r2SCAN with HSE06 band edges run on BaSr2F6 [#139], sulfur on the fluorine site (SF), crystallographic site 4d, (x, y, z) = (0, 0.5, 0.25) (remark: further charges may be stable) finished: emission width at 300 K (hole capture at charge -1) = 0.67 eV
r2SCAN with HSE06 band edges run on Ba3AlF9 [Pnma], S on F's site, site 4c at 0.36 0.25 0.65 (remark: further charges may be stable) finished: emission width at 300 K (electron capture at charge 0) = 0.68 eV
r2SCAN with HSE06 band edges run on DyOF [R-3m], O on F's site finished: emission width at 300 K (electron capture at charge 0) = 0.70 eV
r2SCAN with HSE06 band edges run on Ca2LaNbO6 [R3], Mg on La's site (remark: further charges may be stable) finished: emission width at 300 K (electron capture at charge 0) = 0.72 eV
r2SCAN with HSE06 band edges run on ordered Ba0.5Sr0.5O [#166], vacant strontium site (VSr) (remark: further charges may be stable) finished: emission width at 300 K (electron capture at charge -1) = 0.50 eV
r2SCAN with HSE06 band edges run on magnesium orthoborate [#58], nitrogen on the oxygen site (NO), 4g (0.25, 0.68, 0) finished: emission width at 300 K (electron capture at charge 0) = 0.91 eV
r2SCAN with HSE06 band edges run on triclinic WO3 [P-1], interstitial Cu (remark: further charges may be stable) finished: emission width at 300 K (hole capture at charge +1) = 0.56 eV
r2SCAN with HSE06 band edges run on ordered Mg0.5Cd0.5SiP2 [#82], vacant silicon site (VSi), crystallographic site 2d, (x, y, z) = (0, 0.5, 0.75) (remark: further charges may be stable) finished: emission width at 300 K (electron capture at charge +1) = 0.43 eV
r2SCAN with HSE06 band edges run on CaAl4S7 [#31], lithium on the calcium site (LiCa) finished: emission width at 300 K (electron capture at charge 0) = 0.46 eV
r2SCAN with HSE06 band edges run on BaZn2(AsO4)2 [#14], fluorine on the oxygen site (FO), crystallographic site 4e, x/a = 0.44, y/b = 0.64, z/c = 0.62 finished: emission width at 300 K (hole capture at charge -1) = 0.68 eV
r2SCAN with HSE06 band edges run on Dy2OS2 [#62], oxygen-on-sulfur antisite defect (OS), multiplicity 4, Wyckoff letter c, fractional position 0.4, 0.25, 0.01 finished: emission width at 300 K (electron capture at charge +1) = 0.50 eV
r2SCAN with HSE06 band edges run on Sr2BiScO6 [P21/c], O vacancy, site 4e at 0.25 0.71 0.04 (remark: further charges may be stable) finished: emission width at 300 K (hole capture at charge +1) = 0.60 eV
r2SCAN with HSE06 band edges run on Lu2Si2O7 [C2/m], Cl on O's site, site 8j at 0.24 0.15 0.22 finished: emission width at 300 K (hole capture at charge -1) = 0.78 eV
r2SCAN with HSE06 band edges run on Hf2ON2 [P1], N vacancy, site 1a at 0.98 0.2 0.92 (remark: further charges may be stable) finished: emission width at 300 K (hole capture at charge +1) = 0.49 eV
r2SCAN with HSE06 band edges run on Ba2GaNbO6 [#225], potassium on the barium site (KBa) finished: emission width at 300 K (electron capture at charge 0) = 0.60 eV
r2SCAN with HSE06 band edges run on ilmenite-type zinc metagermanate [#148], lithium on the zinc site (LiZn) finished: emission width at 300 K (electron capture at charge 0) = 0.69 eV
r2SCAN+rVV10 with HSE06 band edges run on 1T-HfS2 [P-3m1], Al on Hf's site (remark: further charges may be stable) finished: emission width at 300 K (electron capture at charge 0) = 0.45 eV
r2SCAN+rVV10 with HSE06 band edges run on h-boron nitride, vacant boron site (VB) finished: emission width at 300 K (electron capture at charge 0) = 0.53 eV
r2SCAN with HSE06 band edges run on double perovskite barium indium tantalate, cobalt on the tantalum site (CoTa) finished: emission width at 300 K (hole capture at charge -3) = 0.57 eV
r2SCAN with HSE06 band edges run on Zr(PO4)F [#15], vacant oxygen site (VO), on the 8f position with (x, y, z) = (0.16, 0.01, 0.41) finished: emission width at 300 K (hole capture at charge -1) = 0.73 eV
r2SCAN with HSE06 band edges run on tilasite (CaMg(AsO4)F), manganese on the magnesium site (MnMg) finished: emission width at 300 K (electron capture at charge +1) = 0.84 eV